crystal; symmetry; system; method; lowest ω_opt(Γ) (< 0 if imaginary) [1/cm]
monoclinic Cd3Hg2SSe3Te; #8; -; PET-OMat-S (machine-learned potential); 21.07
cubic Pd3Si8Ti; #221; -; DFT (PBEsol); -110.2
rhombohedral HMg2P; #166; -; vdW-DF; 226.8
tetragonal HfNV2; #129; -; DFT (PBEsol); 90.25
spinel S2Ti; -; [110], [001] shear strain component = +4.5%; GFN1-xTB (tight binding); -28.33
rhombohedral Br6CsIn2Y; #146; -; HSE06 hybrid DFT; 28.20
PtAg3; Pm-3m; -; HSE06 hybrid DFT; 110.9
rhombohedral AlGa2In2Sb5; #160; -; MACE-MPA-0 (machine-learned potential); 28.68
Ba2CuO2F2; I4/mmm; +1.8% shear strain between [110] and [001]; SevenNet-l3i5 (machine-learned potential); 81.62
monoclinic HfPt2Se8Sn; #10; -; MACE-MPA-0+D3(BJ) (machine-learned potential); -54.32
La8Bi2Te4SeS; C2/m; -; DFT (PBEsol); 47.38
tetragonal NiTa; #123; -; DFT (PBEsol); 174.3